Calculated properties

crystal	space group	case	theory	remark	result	experiment
PtHfS4	C2/m, No. 12	-	r²SCAN+rVV10	-	directionally averaged hole effective mass (harmonic mean) 1.028 m0	-
LaOCl	P4/nmm, No. 129	at 4.5 GPa	DFT (PBEsol)	doubtful	directionally averaged hole effective mass (harmonic mean) 1.406 m0	-
K2SrC2O6	R-3m	-	WC	-	directionally averaged hole effective mass (harmonic mean) 2.551 m0	-
GeC	R-3m, No. 166	+1.2% uniaxial strain along [0001]	DFT (PBEsol)	-	directionally averaged hole effective mass (harmonic mean) 0.306 m0; VRH shear modulus G 131.4 GPa; aggregate Young's modulus Y (VRH) 307.2 GPa; elastic constant C11 378.9 GPa; elastic constant C12 68.09 GPa	-
orthorhombic TiLa2O5	-	-2% biaxial strain in the (001) plane	DFT (PBEsol)	-	directionally averaged hole effective mass (harmonic mean) 2.278 m0; E_strained − E_unstrained 6.433 meV per atom; average in-plane stress (tensile positive) -3.332 GPa	-
Li2NbBiO6	R3	-	DFT (PBEsol)	-	directionally averaged hole effective mass (harmonic mean) 2.054 m0	-
BiNa2SbO6	R3, No. 146	-	DFT (PBE)	doubtful	directionally averaged hole effective mass (harmonic mean) 6.441 m0	-
rutile MgF2	-	at 6 GPa	DFT (PBE)	-	directionally averaged hole effective mass (harmonic mean) 2.977 m0	-
cubic BP	-	at 12 GPa	DFT (PBEsol)	-	directionally averaged hole effective mass (harmonic mean) 0.277 m0	-
rhombohedral LaAlO3	R-3c	+3% biaxial strain in the (11-20) plane	mBJ	-	directionally averaged hole effective mass (harmonic mean) 1.496 m0	-
SiGe	Pmma, No. 51	-	DFT (PBEsol)	doubtful: the gap is so narrow that the bands may be inverted	directionally averaged hole effective mass (harmonic mean) 0.138 m0	-
AlBN2	P3m1	-2.25% uniaxial strain along [1-100], other dimensions held	DFT (PBE)	-	directionally averaged hole effective mass (harmonic mean) 0.844 m0; E_strained − E_unstrained 6.194 meV per atom; uniaxial tensile stress (negative in compression) -10.32 GPa	-
Pb3SnTi2O9	Cm	-	LDA+U	-	directionally averaged hole effective mass (harmonic mean) 0.577 m0	-
CaCN2	R-3m, No. 166	-	TPSS	-	directionally averaged hole effective mass (harmonic mean) 0.875 m0	-
AgRb5Se3	P-62m, No. 189	-	DFT (PBE)	-	directionally averaged hole effective mass (harmonic mean) 2.679 m0	-
3C-SiC	F-43m, No. 216	-3.6% biaxial strain in the (001) plane, other dimensions held	DFT (LDA)	doubtful	directionally averaged hole effective mass (harmonic mean) 0.528 m0	unstrained SiC (3C, F-43m): hole mass 0.45 m_e
In3AlCd2O8	R-3m, No. 166	+3.6% biaxial strain in the (0001) plane, other dimensions held	DFT (LDA)	doubtful	directionally averaged hole effective mass (harmonic mean) 1.738 m0	-
Cs2SiCl2F4	I4/mmm	+1% biaxial strain in the (110) plane	vdW-DF-C09	-	directionally averaged hole effective mass (harmonic mean) 1.832 m0; E_strained − E_unstrained 0.438 meV per atom; average in-plane stress (tensile positive) 0.323 GPa	-
Ag3AsSe3	R3c, No. 161	-2% biaxial strain in the (0001) plane	DFT (PBE)	-	directionally averaged hole effective mass (harmonic mean) 0.548 m0; E_strained − E_unstrained 1.188 meV per atom; average in-plane stress (tensile positive) -0.376 GPa	-
ScInN2	P4/mmm	at 12 GPa	SCAN	doubtful	directionally averaged hole effective mass (harmonic mean) 0.498 m0	-
BeTe	F-43m, No. 216	+1% uniaxial strain along [111], other dimensions held	PBE+D3(BJ)	-	directionally averaged hole effective mass (harmonic mean) 0.270 m0	-
hafnon (HfSiO4)	-	-	DFT (r2SCAN)	-	directionally averaged hole effective mass (harmonic mean) 2.275 m0	-
TlCl	Fm-3m, No. 225	-	DFT (PBEsol)	-	directionally averaged hole effective mass (harmonic mean) 0.411 m0	TlCl (phase not stated): hole mass 0.58 m_e (longitudinal, polaron mass, 100 ellipsoid, at 5 K or lower, cyclotron resonance)
Ga2AlBN4	P-42m	-	DFT (PBEsol)	-	directionally averaged hole effective mass (harmonic mean) 0.608 m0; VRH shear modulus G 140.0 GPa; aggregate Young's modulus Y (VRH) 348.3 GPa; elastic constant C11 356.5 GPa; elastic constant C12 161.0 GPa	-
GeSi5N8	Pm, No. 6	+3% uniaxial strain along [010], other dimensions held	DFT (PBE)	-	directionally averaged hole effective mass (harmonic mean) 1.052 m0; uniaxial tensile stress (negative in compression) 13.72 GPa	-
SnZn2GeO6	R3, No. 146	-1.6% biaxial strain in the (0001) plane	vdW-DF-cx	doubtful	directionally averaged hole effective mass (harmonic mean) 2.201 m0	-
Ge2N2O	Cmc21	+2.4% uniaxial strain along [001], other dimensions held	DFT (PBE)	doubtful	directionally averaged hole effective mass (harmonic mean) 1.545 m0; E_strained − E_unstrained 5.657 meV per atom	-
Ge3Si13	Cm	-1.6% biaxial strain in the (001) plane	GLLB-SC	-	directionally averaged hole effective mass (harmonic mean) 0.216 m0	-
AlYN2	P3m1, No. 156	-	DFT (LDA)	-	directionally averaged hole effective mass (harmonic mean) 1.869 m0	-
MgCN2	R-3m, No. 166	+1.2% biaxial strain in the (0001) plane	GLLB-SC	-	directionally averaged hole effective mass (harmonic mean) 1.365 m0	-
sinoite (Si2N2O)	-	-	PBE+D3	-	directionally averaged hole effective mass (harmonic mean) 2.245 m0	-
SnSi5	I-4m2, No. 119	-	DFT (LDA)	doubtful: the gap is so narrow that the bands may be inverted	directionally averaged hole effective mass (harmonic mean) 0.193 m0	-